Calculated properties

crystal	symmetry	case	method	remark	result
Ru-1212 (Ru-1212)	P4/mbm	calculated at 300 K	DFT (r2SCAN)	metallic, and in good metals electrons carry most of the heat; the lattice part leaves out scattering by electrons, so may be too high	lattice thermal conductivity κ$_{L}$ 3.5 W/m-K; isotope-pure lattice thermal conductivity (LTC) 3.5 W/m-K; phonon thermal conductivity for a grain size of 100 nm 3.0 W/m-K; thermal diffusivity α (lattice only) 1.2 mm²/s; C$_{V}$/V 2.83 MJ/(m³ K); heat-capacity-weighted anharmonic linewidth (% of frequency) 3.9
Sc7Ge2Te2	Imm2	neutral Te-on-Ge antisite, 33-atom cell	DFT (r2SCAN)	-	average DOS within approximately ±0.4 eV of the Fermi level 0.885 states/eV per atom
MoO$_{8}$Sr$_{4}$V	Cmmm	neutral O vacancy (next to 1 Mo), 28-atom simulation cell	DFT (r2SCAN)	-	average DOS within approximately ±0.4 eV of the Fermi level 0.205 states/eV per atom; spin polarization ratio near the Fermi energy 81.97 %; total spin moment per cell 5.878 μ_B; largest atomic spin magnetic moment 1.304 μ_B
NbIr2Cu	-	(100) film, about 8 Å thick ({110} on the underlying tetragonal axes), with Pd for the outermost Cu	DFT (r2SCAN)	doubtful	average DOS within approximately ±0.2 eV of the Fermi level 0.639 states/eV per atom